First-principles data

r²SCAN + SOC predicts that Ca3GeO (space group Pnma, #62) (remark: The undoped crystal's own electrons and holes change the coefficient by 10 μV/K or more up to 10¹⁸ per cm³ at 600 K and up to 10¹⁹ at 900 K, and the second set's often at heavier doping and lower temperature too. Those values hang on the gap, and on giving electrons and holes the same relaxation time. r2SCAN usually makes a gap too narrow. HSE06 gives these bands a gap of 0.65 eV) has an a-axis electrical conductivity per relaxation time σ/τ of the undoped material at 300 K of 0.00073 ×10¹⁸ per Ω m s, an a-axis electrical conductivity per relaxation time σ/τ of the undoped material at 600 K of 0.094 ×10¹⁸ per Ω m s and an a-axis electrical conductivity per relaxation time σ/τ of the undoped material at 900 K of 0.62 ×10¹⁸ per Ω m s. HSE06 + SOC gives beta-HfIN an electrical conductivity per relaxation time σ/τ of the undoped material at 900 K of 0.0028 ×10¹⁸ per Ω m s. r²SCAN + SOC predicts that Cu4HfTe4 (space group I-42m, #121) (remark: The undoped crystal's own electrons and holes change the coefficient by 10 μV/K or more up to 10¹⁸ per cm³ at 900 K, and the second set's often at heavier doping and lower temperature too. Those values hang on the gap, and on giving electrons and holes the same relaxation time. r2SCAN usually makes a gap too narrow. HSE06 gives these bands a gap of 1.88 eV) has an a-axis electrical conductivity per relaxation time σ/τ of the undoped material at 900 K of 0.0030 ×10¹⁸ per Ω m s and an intrinsic electrical conductivity in the c direction divided by the relaxation time at 900 K of 0.0038 ×10¹⁸ per Ω m s. HSE06 + SOC predicts that TlSe-type InTe2Tl has an a-axis electrical conductivity per relaxation time σ/τ of the undoped material at 600 K of 0.0021 ×10¹⁸ per Ω m s, an a-axis electrical conductivity per relaxation time σ/τ of the undoped material at 900 K of 0.054 ×10¹⁸ per Ω m s, an intrinsic electrical conductivity in the c direction divided by the relaxation time at 600 K of 0.0015 ×10¹⁸ per Ω m s and an intrinsic electrical conductivity in the c direction divided by the relaxation time at 900 K of 0.043 ×10¹⁸ per Ω m s. r²SCAN + SOC predicts that BaCu2GeS3Se (space group P1, #1) (remark: The undoped crystal's own electrons and holes change the coefficient by 10 μV/K or more up to 10¹⁸ per cm³ at 900 K, and the second set's often at heavier doping and lower temperature too. Those values hang on the gap, and on giving electrons and holes the same relaxation time. r2SCAN usually makes a gap too narrow. HSE06 gives these bands a gap of 1.60 eV) has a σ/τ (undoped, best-conducting axis, 600 K) of 0.0016 ×10¹⁸ per Ω m s, a σ/τ (undoped, best-conducting axis, 900 K) of 0.037 ×10¹⁸ per Ω m s, a second-largest eigenvalue of the σ/τ tensor at zero doping and 600 K of 0.0014 ×10¹⁸ per Ω m s, a second-largest eigenvalue of the σ/τ tensor at zero doping and 900 K of 0.032 ×10¹⁸ per Ω m s, a smallest principal value of intrinsic σ/τ at 600 K of 0.0012 ×10¹⁸ per Ω m s and a smallest principal value of intrinsic σ/τ at 900 K of 0.029 ×10¹⁸ per Ω m s. HSE06 + SOC predicts that Al2BaP2 (space group P2_1/c, #14) has an electrical conductivity per relaxation time σ/τ of the undoped material at 900 K of 0.00076 ×10¹⁸ per Ω m s. HSE06 + SOC predicts that MgSb4Te7 (space group P-3m1) has an a-axis electrical conductivity per relaxation time σ/τ of the undoped material at 300 K of 0.075 ×10¹⁸ per Ω m s, an a-axis electrical conductivity per relaxation time σ/τ of the undoped material at 600 K of 0.61 ×10¹⁸ per Ω m s and an a-axis electrical conductivity per relaxation time σ/τ of the undoped material at 900 K of 1.5 ×10¹⁸ per Ω m s. r²SCAN + SOC predicts that Ag2BFO2 (space group Cmcm, #63) has an a-axis electrical conductivity per relaxation time σ/τ of the undoped material at 900 K of 0.00088 ×10¹⁸ per Ω m s, a σ_bb/τ at zero doping and T = 900 K of 0.00095 ×10¹⁸ per Ω m s and an intrinsic electrical conductivity in the c direction divided by the relaxation time at 900 K of 0.00050 ×10¹⁸ per Ω m s. HSE06 + SOC gives Ge3LaTi (space group P6_3/mmc, #194) an a-axis electrical conductivity per relaxation time σ/τ of the undoped material at 300 K of 170 ×10¹⁸ per Ω m s, an a-axis electrical conductivity per relaxation time σ/τ of the undoped material at 600 K of 170 ×10¹⁸ per Ω m s, an a-axis electrical conductivity per relaxation time σ/τ of the undoped material at 900 K of 170 ×10¹⁸ per Ω m s, an intrinsic electrical conductivity in the c direction divided by the relaxation time at 300 K of 190 ×10¹⁸ per Ω m s, an intrinsic electrical conductivity in the c direction divided by the relaxation time at 600 K of 200 ×10¹⁸ per Ω m s and an intrinsic electrical conductivity in the c direction divided by the relaxation time at 900 K of 200 ×10¹⁸ per Ω m s. HSE06 + SOC gives GeTe6Ti (space group C2/m, #12) a smallest principal value of intrinsic σ/τ at 300 K of 4.9e-05 ×10¹⁸ per Ω m s, a smallest principal value of intrinsic σ/τ at 600 K of 0.016 ×10¹⁸ per Ω m s and a smallest principal value of intrinsic σ/τ at 900 K of 0.14 ×10¹⁸ per Ω m s. HSE06 + SOC gives Bi2OS2 (space group Cmc2_1, #36) an a-axis electrical conductivity per relaxation time σ/τ of the undoped material at 900 K of 0.0018 ×10¹⁸ per Ω m s, a σ_bb/τ at zero doping and T = 900 K of 0.0022 ×10¹⁸ per Ω m s and an intrinsic electrical conductivity in the c direction divided by the relaxation time at 900 K of 0.0012 ×10¹⁸ per Ω m s. r²SCAN + SOC predicts that Cu4P10Sn (space group R3m, #160) (remark: The undoped crystal's own electrons and holes change the coefficient by 10 μV/K or more up to 10¹⁸ per cm³ at 600 K and up to 10¹⁹ at 900 K, and the second set's often at heavier doping and lower temperature too. Those values, of which some even have their sign reversed, hang on the gap, and on giving electrons and holes the same relaxation time. r2SCAN usually makes a gap too narrow. HSE06 gives these bands a gap of 1.04 eV) has an a-axis electrical conductivity per relaxation time σ/τ of the undoped material at 300 K of 9.1e-06 ×10¹⁸ per Ω m s, an a-axis electrical conductivity per relaxation time σ/τ of the undoped material at 600 K of 0.014 ×10¹⁸ per Ω m s, an a-axis electrical conductivity per relaxation time σ/τ of the undoped material at 900 K of 0.26 ×10¹⁸ per Ω m s, an intrinsic electrical conductivity in the c direction divided by the relaxation time at 300 K of 1.1e-05 ×10¹⁸ per Ω m s, an intrinsic electrical conductivity in the c direction divided by the relaxation time at 600 K of 0.016 ×10¹⁸ per Ω m s and an intrinsic electrical conductivity in the c direction divided by the relaxation time at 900 K of 0.26 ×10¹⁸ per Ω m s. HSE06 + SOC predicts that Ba2SrGa2As4 (space group C2/m) has a σ/τ (undoped, best-conducting axis, 300 K) of 0.0011 ×10¹⁸ per Ω m s, a σ/τ (undoped, best-conducting axis, 600 K) of 0.23 ×10¹⁸ per Ω m s, a σ/τ (undoped, best-conducting axis, 900 K) of 1.8 ×10¹⁸ per Ω m s, a second-largest eigenvalue of the σ/τ tensor at zero doping and 300 K of 0.00052 ×10¹⁸ per Ω m s, a second-largest eigenvalue of the σ/τ tensor at zero doping and 600 K of 0.096 ×10¹⁸ per Ω m s and a second-largest eigenvalue of the σ/τ tensor at zero doping and 900 K of 0.63 ×10¹⁸ per Ω m s. r²SCAN + SOC gives GeInS3 (space group C2/m, #12) (remark: The undoped crystal's own electrons and holes change the coefficient by 10 μV/K or more up to 10¹⁹ per cm³ at 900 K, and the second set's often at heavier doping and lower temperature too. Those values hang on the gap, and on giving electrons and holes the same relaxation time. r2SCAN usually makes a gap too narrow. HSE06 gives these bands a gap of 1.41 eV) an electrical conductivity per relaxation time σ/τ of the undoped material at 600 K of 0.0014 ×10¹⁸ per Ω m s and an electrical conductivity per relaxation time σ/τ of the undoped material at 900 K of 0.049 ×10¹⁸ per Ω m s. r²SCAN + SOC gives Al2GeTe4 (space group I-4, #82) (remark: The undoped crystal's own electrons and holes change the coefficient by 10 μV/K or more up to 10¹⁸ per cm³ at 600 K and up to 10¹⁹ at 900 K, and the second set's often at heavier doping and lower temperature too. Those values hang on the gap, and on giving electrons and holes the same relaxation time. r2SCAN usually makes a gap too narrow. HSE06 gives these bands a gap of 0.88 eV) an a-axis electrical conductivity per relaxation time σ/τ of the undoped material at 300 K of 3.5e-05 ×10¹⁸ per Ω m s, an a-axis electrical conductivity per relaxation time σ/τ of the undoped material at 600 K of 0.038 ×10¹⁸ per Ω m s, an a-axis electrical conductivity per relaxation time σ/τ of the undoped material at 900 K of 0.48 ×10¹⁸ per Ω m s, an intrinsic electrical conductivity in the c direction divided by the relaxation time at 300 K of 4.9e-06 ×10¹⁸ per Ω m s, an intrinsic electrical conductivity in the c direction divided by the relaxation time at 600 K of 0.0044 ×10¹⁸ per Ω m s and an intrinsic electrical conductivity in the c direction divided by the relaxation time at 900 K of 0.050 ×10¹⁸ per Ω m s. r²SCAN + SOC predicts that CaSn5Te6 (space group C2/m, #12) (remark: The undoped crystal's own electrons and holes change the coefficient by 10 μV/K or more up to 10¹⁸ per cm³ at 600 K and up to 10¹⁹ at 900 K, and the second set's often at heavier doping and lower temperature too. Those values hang on the gap, and on giving electrons and holes the same relaxation time. r2SCAN usually makes a gap too narrow. HSE06 gives these bands a gap of 0.51 eV) has a smallest principal value of intrinsic σ/τ at 300 K of 0.00034 ×10¹⁸ per Ω m s, a smallest principal value of intrinsic σ/τ at 600 K of 0.066 ×10¹⁸ per Ω m s and a smallest principal value of intrinsic σ/τ at 900 K of 0.66 ×10¹⁸ per Ω m s. r²SCAN + SOC predicts that B2BaIr2 (space group I4/mmm, #139) (remark: The undoped crystal's own electrons and holes change the coefficient by 10 μV/K or more up to 10²¹ per cm³ at 300 K, up to 10²¹ at 600 K and up to 10²¹ at 900 K, and the second set's often at heavier doping and lower temperature too. Those values hang on the overlap, and on giving electrons and holes the same relaxation time. r2SCAN can close a real gap. HSE06 gives these bands no gap) has an electrical conductivity per relaxation time σ/τ of the undoped material at 300 K of 200 ×10¹⁸ per Ω m s, an electrical conductivity per relaxation time σ/τ of the undoped material at 600 K of 200 ×10¹⁸ per Ω m s and an electrical conductivity per relaxation time σ/τ of the undoped material at 900 K of 200 ×10¹⁸ per Ω m s. HSE06 + SOC predicts that Cu3PO4 (space group I-42m) has an electrical conductivity per relaxation time σ/τ of the undoped material at 900 K of 0.0061 ×10¹⁸ per Ω m s. HSE06 + SOC gives SrWON2 (space group P1) an electrical conductivity per relaxation time σ/τ of the undoped material at 900 K of 0.0020 ×10¹⁸ per Ω m s. HSE06 + SOC predicts that As2CaCd2 (space group P-3m1, #164) has an electrical conductivity per relaxation time σ/τ of the undoped material at 600 K of 0.00054 ×10¹⁸ per Ω m s and an electrical conductivity per relaxation time σ/τ of the undoped material at 900 K of 0.018 ×10¹⁸ per Ω m s. r²SCAN + SOC gives CuO3Ta (space group Pnma, #62) (remark: The undoped crystal's own electrons and holes change the coefficient by 10 μV/K or more up to 10¹⁸ per cm³ at 600 K and up to 10²⁰ at 900 K, and the second set's often at heavier doping and lower temperature too. Those values, of which some even have their sign reversed, hang on the gap, and on giving electrons and holes the same relaxation time. r2SCAN usually makes a gap too narrow. HSE06 gives these bands a gap of 2.03 eV; The holes are so heavy that they may hop rather than move in bands, which the calculation assumes) an electrical conductivity per relaxation time σ/τ of the undoped material at 600 K of 0.0062 ×10¹⁸ per Ω m s and an electrical conductivity per relaxation time σ/τ of the undoped material at 900 K of 0.20 ×10¹⁸ per Ω m s. r²SCAN + SOC predicts that CNdRh3 (space group Pm-3m, #221) (remark: The undoped crystal's own electrons and holes change the coefficient by 10 μV/K or more up to 10²¹ per cm³ at 300 K, up to 10²¹ at 600 K and up to 10²¹ at 900 K, and the second set's often at heavier doping and lower temperature too. Those values, of which some even have their sign reversed, hang on the overlap, and on giving electrons and holes the same relaxation time. r2SCAN can close a real gap. In the DFT code and without spin-orbit coupling, HSE06 gives these bands no gap) has an electrical conductivity per relaxation time σ/τ of the undoped material at 300 K of 140 ×10¹⁸ per Ω m s, an electrical conductivity per relaxation time σ/τ of the undoped material at 600 K of 140 ×10¹⁸ per Ω m s and an electrical conductivity per relaxation time σ/τ of the undoped material at 900 K of 140 ×10¹⁸ per Ω m s. HSE06 + SOC predicts that BeCu2SiTe4 (space group I-42m, #121) has an a-axis electrical conductivity per relaxation time σ/τ of the undoped material at 300 K of 5e-06 ×10¹⁸ per Ω m s, an a-axis electrical conductivity per relaxation time σ/τ of the undoped material at 600 K of 0.0074 ×10¹⁸ per Ω m s, an a-axis electrical conductivity per relaxation time σ/τ of the undoped material at 900 K of 0.12 ×10¹⁸ per Ω m s, an intrinsic electrical conductivity in the c direction divided by the relaxation time at 300 K of 3.3e-06 ×10¹⁸ per Ω m s, an intrinsic electrical conductivity in the c direction divided by the relaxation time at 600 K of 0.0048 ×10¹⁸ per Ω m s and an intrinsic electrical conductivity in the c direction divided by the relaxation time at 900 K of 0.073 ×10¹⁸ per Ω m s. r²SCAN + SOC predicts that CdSb2Sn (space group I-42d, #122) (remark: The undoped crystal's own electrons and holes change the coefficient by 10 μV/K or more up to 10¹⁹ per cm³ at 300 K, up to 10¹⁹ at 600 K and up to 10²⁰ at 900 K, and the second set's often at heavier doping and lower temperature too. Those values, of which some even have their sign reversed, hang on the gap, and on giving electrons and holes the same relaxation time. r2SCAN usually makes a gap too narrow) has an a-axis electrical conductivity per relaxation time σ/τ of the undoped material at 300 K of 0.35 ×10¹⁸ per Ω m s, an a-axis electrical conductivity per relaxation time σ/τ of the undoped material at 600 K of 1.1 ×10¹⁸ per Ω m s, an a-axis electrical conductivity per relaxation time σ/τ of the undoped material at 900 K of 2.6 ×10¹⁸ per Ω m s, an intrinsic electrical conductivity in the c direction divided by the relaxation time at 300 K of 0.47 ×10¹⁸ per Ω m s, an intrinsic electrical conductivity in the c direction divided by the relaxation time at 600 K of 1.3 ×10¹⁸ per Ω m s and an intrinsic electrical conductivity in the c direction divided by the relaxation time at 900 K of 2.8 ×10¹⁸ per Ω m s.